At the TM level, tetragonal La₂GaTe [P4/mmm, tetragonal] shows a formation energy of -1.0 eV per atom.

According to r2SCAN, Rb3YF6 [Fm-3m] has a field gradient Vzz (Y) of 0.00 ×10²¹ V/m², a field gradient Vzz (F) of -0.99 ×10²¹ V/m² and a field gradient's asymmetry (F) of 0.00.